r2SCAN meta-GGA predicts that TcSi (space group P213) has a unit cell volume (8 atoms) of 106.8 Å³.
r2SCAN+D3(BJ)-ATM predicts that K3AuC4N4 (space group R3c) has a unit cell volume (hexagonal axes, Z = 6) of 1416 Å³.
MS-B86bl predicts that CaMg3 (space group Fm-3m) has a unit cell volume (16 atoms) of 433.7 Å³.
r2SCAN+rVV10 gives orthorhombic Ru3AlSb4 (space group #36) a volume of the unit cell (Z = 4) of 610.2 Å³ and a volume per atom of 19.07 Å³.
r2SCAN meta-GGA gives orthorhombic Mg2AsN3 (space group #36) a cell volume V (24 atoms) of 287.3 Å³.
r2SCAN+rVV10 predicts that monoclinic Na2MgZr(PO4)2(SO4) (space group #9) has a conventional cell volume (76 atoms) of 985.0 Å³.
r2SCAN meta-GGA gives tetragonal MgTa4Ru5 (space group #123) a unit cell volume of 156.6 Å³ and a number of atoms in the cell of 10.
r2SCAN meta-GGA gives tetragonal CsAlGeSi4 (space group #131) a volume of the unit cell of 334.3 Å³ and a number of atoms in the cell of 14.
optB86b-vdW predicts that Nowotny–Juza LiCdP has a unit cell volume (Z = 4) of 225.1 Å³.
DFT (PBEsol) predicts that orthorhombic Hg4SSe2Te (space group #25) has a unit cell volume of 235.4 Å³ and a number of formula units Z of 1.
SOGGA gives CuAu-ordered copper indium sulfide a cell volume of 82.12 Å³ and a number of atoms in the cell of 4.
PBE+D3(BJ) gives hexagonal W3ZrS4Se4 (space group #187) a volume of the unit cell (12 atoms) of 233.0 Å³.
PBE+U gives bunsenite (nickel oxide) a unit-cell volume (Z = 4) of 76.80 Å³.
r2SCAN+rVV10 predicts that orthorhombic Sr5Ag2N (space group #69) has a volume of the unit cell of 1088 Å³, a number of atoms in the cell of 32 and a volume per atom of 34.01 Å³.
PBE0 gives tetragonal Li2BaPbO4 (space group #121) a volume of the conventional unit cell (16 atoms) of 231.2 Å³ and a volume per atom of 14.45 Å³.
r2SCAN meta-GGA gives monoclinic ordered Li3Ta0.5Nb0.5O4 (space group #6) a cell volume V of 177.8 Å³ and a number of atoms in the cell of 16.
r2SCAN meta-GGA gives KFeS2 (space group C2) a conventional cell volume of 841.0 Å³ and a number of formula units Z of 8.
optB88-vdW predicts that hexagonal WMoTe4 (space group #187) has a conventional cell volume of 163.1 Å³, a number of formula units Z of 1 and a volume per atom of 27.18 Å³.
DFT-LDA gives I-copper tungsten sulfide a conventional cell volume of 274.9 Å³ and a number of formula units Z of 2.
PET-MAD-S 1.6 (machine-learned potential) gives hexagonal ZrMoN2 (space group #187) a cell volume (Z = 1) of 44.44 Å³.
HSEsol predicts that L12 FePd3 (space group Pm-3m) has a unit-cell volume (Z = 1) of 56.17 Å³ and a volume per atom of 14.04 Å³.
PET-OMat-S (machine-learned potential) predicts that trigonal In2GeSTe2 (space group #156) has a volume of the conventional unit cell (Z = 1) of 164.1 Å³ and a volume per atom of 27.34 Å³.
r2SCAN+D3(BJ) gives orthorhombic HfZr3C4 (space group #65) a cell volume V of 204.8 Å³, a number of formula units Z of 2 and a volume per atom of 12.80 Å³.
r2SCAN meta-GGA gives monoclinic Sr7Pb2Be6Ti8O31 (space group #5) a cell volume (108 atoms) of 1210 Å³.